Computed values

Crystal, Symmetry, Functional, Remark, Formation energy [eV per atom]
CsNa2Sb, Fm-3m, OFR2, -, -0.45
cubic CsRbV2As4, F-43m, TM, -, -0.16
Ti3MnCu2Al3, P-62m, DFT (r2SCAN), -, -0.27
tetragonal K3CuCl5, I422, r2SCAN+U+rVV10, -, -1.73
monoclinic Ni2Pt6Ge, C2/m, DFT (r2SCAN), -, -0.17
orthorhombic mercury hydroxyfluoride, P212121, r2SCAN+rVV10, -, -1.17
monoclinic Rb2WO2F4, C2/m, DFT (r2SCAN), -, -2.76
triclinic C14H16CuN4O5, P-1, r2SCAN+rVV10, -, -0.31
trigonal KSnAs, P3m1, DFT (PBEsol), -, -0.38
monoclinic Rb2AcPuS4, P2/m, r2SCAN+rVV10, -, -2.05
ZnIn, R-3m, r2SCAN+rVV10, -, 0.11
Na2SrCeO4, P2/m, DFT (r2SCAN), -, -2.72
rhombohedral K4La3YTe8, R-3m, r2SCAN+rVV10, -, -1.72
Ru2GaP, P21, DFT (r2SCAN), -, -0.46
BaLaHf2O6, P4/mmm, hybrid DFT (HSE06), -, -3.30
triclinic MoFe11C4, P1, DFT (r2SCAN), -, 0.18
Y5Co3, I4/mcm, DFT (r2SCAN), -, -0.01
monoclinic CuNiP2O7, C2, r2SCAN+U, -, -2.00
monoclinic In2Al4N3P3, Cm, PET-MAD-S 1.6 (machine-learned potential), -, -0.68
IrPdSi, F-43m, DFT (PBEsol), -, -0.62
Cd2La2CuAgP4, Cm, DFT-LDA, doubtful: it includes the strain energy of another functional's geometry, -0.69
cubic ScMn5, F-43m, TPSS, not the ground state; doubtful: it includes the strain energy of another functional's geometry, 0.49
tetragonal MgVRu2, P4/mmm, PBEsol+SOC, doubtful: it includes the strain energy of another functional's geometry, -0.19
orthorhombic LiGdSi2, Pnma, DFT (r2SCAN), -, -0.61
hexagonal Nb2BAs, P63/mmc, MS-PBEl, -, -0.73
tetragonal Mg5AgZn2, I4/mcm, DFT (r2SCAN), -, -0.08
Ag5F4Br, I4/m, DFT-LDA, -, -0.87
monoclinic W2Ni3Pt4, C2/m, DFT (r2SCAN), -, -0.25
cubic KPN2, Fd-3m, hybrid DFT (HSE06), doubtful: two programs disagree under PBEsol, -0.62
rhombohedral Ag3Fe3Ga2O3F12, R32, DFT (r2SCAN), -, -2.10
tetragonal Mg4In3Sn, P4/mmm, PET-OMat-S (machine-learned potential), -, -0.10
cubic AgGaCr4S8, F-43m, DFT (r2SCAN), -, -0.96